Calculated properties

## Cs2CaMnCl6 (Fm-3m)
r2SCAN+U+rVV10 results
highest NQR line (Cl): 6.56 MHz

## lanthanum nickel manganese oxide (Fm-3m)
r2SCAN+U results
highest NQR line (O): 1.19 MHz

## MoTlCs2Cl6 (Fm-3m)
r2SCAN+U+rVV10 results
highest NQR line (Mo): 0.003 MHz
field gradient Vzz (Cl): 11.0 ×10²¹ V/m²
field gradient's asymmetry (Cl): 0.00
quadrupole coupling size (Cl): 21.6 MHz
highest NQR line (Cl): 10.8 MHz

## RuNiSr2O6 (Fm-3m)
r2SCAN+U results
highest NQR line (O): 1.26 MHz

## InPbLiCl6 (P-31c)
r2SCAN+rVV10 results
highest NQR line (In): 1.15 MHz
field gradient Vzz (Cl): 11.4 ×10²¹ V/m²
field gradient's asymmetry (Cl): 0.63
quadrupole coupling size (Cl): 22.6 MHz
highest NQR line (Cl): 12.0 MHz

## ScAgCs2I6 (Fm-3m)
r2SCAN+rVV10 results
highest NQR line (I): 141 MHz

## RuMgBa2O6 (Fm-3m)
r²SCAN results
highest NQR line (O): 1.03 MHz

## cubic barium calcium tungsten oxide
r²SCAN results
highest NQR line (O): 0.064 MHz